Calculated properties

Mg2NiPdGa4 (space group Amm2) was studied in DFT-r2SCAN, where its cell volume per atom equals 16.1 Å^3/atom.
CaEu₂Zn₂Ga (space group I4mm) was studied in DFT-PBEsol, where its net spin moment equals 2.33 Bohr magnetons per atom.
Within HSE06 + spin-orbit coupling, CB electrons in CaTi(SO₄)₃ (space group R3c) (remark: The electrons are so heavy that they may hop rather than move in bands, which the calculation assumes) is found to have a S (300 K, doping 1e+18 cm⁻³) of -745 uV/K, a S (300 K, doping 1e+19 cm⁻³) of -547 uV/K, a S (300 K, doping 1e+20 cm⁻³) of -348 uV/K and a S (300 K, doping 1e+21 cm⁻³) of -144 uV/K.
Within DFT-r2SCAN, Cu₅Al₆ (space group Immm) is found to have a cell volume per atom of 13.6 Å^3/atom.
TiNb4O5 (space group P4/mmm) was studied in DFT-PBEsol, where its K0 equals 258 GPa.
amorphous SiO₂–Ta₂O₅ (96.9 mol% SiO₂, 3.1 mol% Ta₂O₅) was studied in DFT-HSE06 (remark: a learned potential made the glass), where its calculated bandgap with tail states equals 5.811 eV.
Within DFT-r2SCAN, Sr₂TeF₂ (space group I4/mmm) is found to have an optical permittivity ε_opt of 4.13, an ε_ion of 7.30, a refractive index (RI) of 2.03, an optical birefringence of 0.245, a R (below Eg) of 0.116 and an electronic contribution to the polarizability of 13.9 Å³ per formula unit.
Hf₆ZrTiPd₄ (space group I4mm) was studied in DFT-HSE06, where its cell volume per atom equals 19.1 Å^3/atom.
GaAlSb₂S₆ (space group R3m) was studied in rVV10, where its calculated electronic band gap equals 0.48 eV.
Within rSCAN, MoAu (space group Pmmn) is found to have a N(E) within ~0.2 eV of EF of 0.602 states/eV per atom and an average Fermi velocity of 4.680 10⁵ m/s.
Within DFT-r2SCAN, TiTaRhAu (space group P4mm) is found to have an average Bader charge of Ti of 1.29 e, an average Bader charge of Ta of 0.57 e, an average Bader charge of Rh of -0.85 e and an average Bader charge of Au of -1.01 e.
Within DFT-HSE06, a B-on-C substitution in 3C-SiC (space group F4̄3m) is found to have a spin magnetic moment in the +1 charge state of 2 μ_B, a spin magnetic moment in the 0 charge state of 1 μ_B and a spin magnetic moment in the -1 charge state of 0 μ_B.